Simulation summary

When orthorhombic NaAlOSe (Pmc2$_{1}$, No. 26) is calculated with r2SCAN meta-GGA, the density-of-states mass of conduction electrons is 0.30 m_0, the N$_{c}$ at room temperature is 4.2e+18 cm⁻³, the CB1–CB2 separation is 1.37 eV, the valence-band hole effective mass is 1.7 m_0, the m*$_{DOS}$,h is 3.3 m_0 and the effective density of states in the valence band at room temperature is 1.5e+20 cm⁻³. We ran r²SCAN+rVV10 on monoclinic Cs$_{2}$CeSnSe$_{4}$ (P2/m, No. 10) and found that its density-of-states mass of conduction electrons is 20 m_0, its N$_{c}$ at room temperature is 2.3e+21 cm⁻³, its CB1–CB2 separation is 0.00 eV, its valence-band hole effective mass is 1.1 m_0, its m*$_{DOS}$,h is 2.1 m_0 and its effective density of states in the valence band at room temperature is 7.5e+19 cm⁻³. When Ca$_{3}$Zn$_{3}$Te$_{2}$O$_{12}$ garnet is calculated with r2SCAN meta-GGA, the density-of-states mass of conduction electrons is 0.39 m_0, the N$_{c}$ at room temperature is 6.1e+18 cm⁻³, the CB1–CB2 separation is 1.18 eV, the valence-band hole effective mass is 7.3 m_0, the m*$_{DOS}$,h is 8.4 m_0 and the effective density of states in the valence band at room temperature is 6.1e+20 cm⁻³. We ran r2SCAN meta-GGA on orthorhombic Rb$_{2}$PdRh$_{2}$S$_{4}$ (Fmmm, No. 69) and found that its density-of-states mass of conduction electrons is 4.8 m_0, its N$_{c}$ at room temperature is 2.6e+20 cm⁻³, its energy distance to the next-lowest conduction band with the same spin orientation is 0.02 eV, its valence-band hole effective mass is 2.3 m_0, its m*$_{DOS}$,h is 5.1 m_0 and its effective density of states in the valence band at room temperature is 2.9e+20 cm⁻³. When monoclinic NaGdPdO$_{3}$ (C2/m, No. 12) is calculated with r2SCAN meta-GGA, the density-of-states mass of conduction electrons is 3.7 m_0, the N$_{c}$ at room temperature is 1.8e+20 cm⁻³, the energy distance to the next-lowest conduction band with the same spin orientation is 0.14 eV, the valence-band hole effective mass is 1.3 m_0, the m*$_{DOS}$,h is 6.2 m_0 and the effective density of states in the valence band at room temperature is 3.9e+20 cm⁻³. When monoclinic C$_{6}$H$_{13}$Cl$_{2}$NO$_{5}$ (P2$_{1}$, No. 4) is calculated with r²SCAN+rVV10, the density-of-states mass of conduction electrons is 7.5 m_0, the N$_{c}$ at room temperature is 5.1e+20 cm⁻³, the CB1–CB2 separation is 0.06 eV, the m*$_{DOS}$,h is 28 m_0, the effective density of states in the valence band at room temperature is 3.8e+21 cm⁻³ and the valence-band separation E$_{v1}$ − E$_{v2}$ is 0.00 eV. We ran r2SCAN meta-GGA on γ-Na2BeF4 (Pnma) and found that its density-of-states mass of conduction electrons is 0.64 m_0, its N$_{c}$ at room temperature is 1.3e+19 cm⁻³, its CB1–CB2 separation is 1.01 eV, its valence-band hole effective mass is 16 m_0, its m*$_{DOS}$,h is 15 m_0 and its effective density of states in the valence band at room temperature is 1.5e+21 cm⁻³. When monoclinic Cs$_{2}$NaTlI$_{4}$ (P2/m, No. 10) is calculated with r²SCAN+rVV10, the density-of-states mass of conduction electrons is 0.66 m_0, the N$_{c}$ at room temperature is 1.4e+19 cm⁻³, the CB1–CB2 separation is 0.59 eV, the valence-band hole effective mass is 1.7 m_0, the m*$_{DOS}$,h is 2.7 m_0 and the effective density of states in the valence band at room temperature is 1.1e+20 cm⁻³. When orthorhombic SrCaZnP$_{2}$ (Cmc2$_{1}$, No. 36) is calculated with r2SCAN meta-GGA, the density-of-states mass of conduction electrons is 1.3 m_0, the N$_{c}$ at room temperature is 3.9e+19 cm⁻³, the CB1–CB2 separation is 1.03 eV, the valence-band hole effective mass is 0.43 m_0, the m*$_{DOS}$,h is 0.61 m_0 and the effective density of states in the valence band at room temperature is 1.2e+19 cm⁻³. When tetragonal Ba$_{5}$Dy$_{8}$Zn$_{4}$O$_{21}$ (I4/m, No. 87) is calculated with r2SCAN meta-GGA, the density-of-states mass of conduction electrons is 3.2 m_0, the N$_{c}$ at room temperature is 1.4e+20 cm⁻³, the CB1–CB2 separation is 0.26 eV, the valence-band hole effective mass is 1.5 m_0, the m*$_{DOS}$,h is 2.2 m_0 and the effective density of states in the valence band at room temperature is 8.2e+19 cm⁻³. We ran r2SCAN meta-GGA on tetragonal CsKPdH$_{4}$ (I$\bar{4}$m2, No. 119) and found that its density-of-states mass of conduction electrons is 1.3 m_0, its N$_{c}$ at room temperature is 3.6e+19 cm⁻³, its CB1–CB2 separation is 1.06 eV, its valence-band hole effective mass is 10 m_0, its m*$_{DOS}$,h is 17 m_0 and its effective density of states in the valence band at room temperature is 1.8e+21 cm⁻³. We ran r²SCAN+U on monoclinic Mg$_{2}$CrWO$_{6}$ (P2$_{1}$/c, No. 14) and found that its density-of-states mass of conduction electrons is 0.70 m_0, its N$_{c}$ at room temperature is 1.5e+19 cm⁻³, its energy distance to the next-lowest conduction band with the same spin orientation is 0.45 eV, its absolute energy difference between the majority- and minority-spin conduction band edges is 0.59 eV, its valence-band hole effective mass is 2.3 m_0 and its m*$_{DOS}$,h is 1.5 m_0.